First-principles data

formula & space group & functional & unit cell volume (Z = 1) [Å³] \\
\hline
RhAl$_3$ & Pm$\bar{3}$m, no. 221 & PBE & 58.17 \\